DFT results

formula	symmetry	theory	total spin moment per formula unit [μB]
tetragonal NaBaN	No. 129	rev-vdW-DF2	0.00
monoclinic ScGeTe<sub>3</sub>	No. 11	r2SCANh	0.00